Simulation summary

CrPd₃ [No. 139]
functional: r2SCAN
reflectance (450 nm): 54 %
reflectance (550 nm): 58 %
reflectance (633 nm): 65 %
reflectance (650 nm): 66 %

Au₂RhY [No. 139]
functional: r2SCAN
reflectance (450 nm): 44 %
reflectance (550 nm): 55 %
reflectance (633 nm): 53 %
reflectance (650 nm): 54 %

Pt₄RhTi [No. 12]
functional: r2SCAN
reflectance (450 nm): 67 %
reflectance (550 nm): 65 %
reflectance (633 nm): 65 %
reflectance (650 nm): 65 %

As₂BaPdRh [No. 119]
functional: r2SCAN
reflectance (450 nm): 30 %
reflectance (550 nm): 32 %
reflectance (633 nm): 39 %
reflectance (650 nm): 42 %

Ta5Ru6Rh [Immm]
functional: r2SCAN
reflectance (450 nm): 59 %
reflectance (550 nm): 57 %
reflectance (633 nm): 56 %
reflectance (650 nm): 55 %

YbMn2Si2 [I4/mmm]
functional: r2SCAN
reflectance (450 nm): 45 %
reflectance (550 nm): 55 %
reflectance (633 nm): 50 %
reflectance (650 nm): 48 %

chromium germanium carbide [No. 166]
functional: r2SCAN
reflectance (450 nm): 50 %
reflectance (550 nm): 52 %
reflectance (633 nm): 57 %
reflectance (650 nm): 58 %

PtY₅Zn₄ [No. 123]
functional: r2SCAN
reflectance (450 nm): 45 %
reflectance (550 nm): 47 %
reflectance (633 nm): 49 %
reflectance (650 nm): 50 %

Ca8Zn2Al [Immm]
functional: r2SCAN
reflectance (450 nm): 54 %
reflectance (550 nm): 56 %
reflectance (633 nm): 67 %
reflectance (650 nm): 68 %

GePd₃ [No. 221]
functional: r2SCAN
reflectance (450 nm): 65 %
reflectance (550 nm): 68 %
reflectance (633 nm): 68 %
reflectance (650 nm): 67 %

Ga₂Ni₃Y [No. 191]
functional: r2SCAN
reflectance (450 nm): 43 %
reflectance (550 nm): 40 %
reflectance (633 nm): 55 %
reflectance (650 nm): 58 %

CuSn₄Y₂ [No. 38]
functional: r2SCAN
reflectance (450 nm): 53 %
reflectance (550 nm): 56 %
reflectance (633 nm): 57 %
reflectance (650 nm): 56 %

AsCaPd [No. 194]
functional: r2SCAN
reflectance (450 nm): 37 %
reflectance (550 nm): 42 %
reflectance (633 nm): 38 %
reflectance (650 nm): 35 %

Ba2PdGa3Ge4 [P-4m2]
functional: r2SCAN
reflectance (450 nm): 51 %
reflectance (550 nm): 52 %
reflectance (633 nm): 58 %
reflectance (650 nm): 59 %

ZrTi2Ga4 [I4/mmm]
functional: r2SCAN
reflectance (450 nm): 46 %
reflectance (550 nm): 45 %
reflectance (633 nm): 50 %
reflectance (650 nm): 50 %

YMg9Au3 [C2/m]
functional: r2SCAN
reflectance (450 nm): 67 %
reflectance (550 nm): 67 %
reflectance (633 nm): 66 %
reflectance (650 nm): 66 %